{"compound": "PbMn₂F₆", "space_group": "#162", "system": "ISPIN = 1", "method": "DFT (r2SCAN)", "unit-cell parameter a [Å]": 4.962, "crystallographic density D_x [g/cm³]": 5.826, "avg. NN distance r_NN [Å]": 2.042}
{"compound": "Pb3Sn2S5", "space_group": "C2/m", "method": "DFT (r2SCAN)", "unit-cell parameter a [Å]": 7.241, "lattice parameter b [Å]": 20.92, "cell parameter along the c axis [Å]": 4.175}
{"compound": "Pt₃PdSe₈", "space_group": "#166", "method": "r2SCAN+D3(BJ)", "unit-cell parameter a [Å]": 7.378, "cell parameter along the c axis [Å]": 17.08, "crystallographic density D_x [g/cm³]": 8.189, "avg. NN distance r_NN [Å]": 2.506, "shortest center-to-vertex distance in the Pt coordination polyhedron [Å]": 2.505, "longest center-to-vertex distance in the Pt coordination polyhedron [Å]": 2.507}
{"compound": "Ti₆ZnGa", "space_group": "#123", "method": "DFT (r2SCAN)", "unit-cell parameter a [Å]": 4.008, "cell parameter along the c axis [Å]": 7.997}